DFT results

Crystal & Symmetry & Method & Result \\
\hline
barium iron phosphide (BaFe2P2) & I4/mmm & PET-MAD-S 1.6 (machine-learned potential) & volume of the conventional unit cell (10 atoms) 179.7 Å³ \\
cubic antiperovskite Mg3AsN & - & r2SCANh & volume of the conventional unit cell 73.85 Å³; number of atoms in the cell 5 \\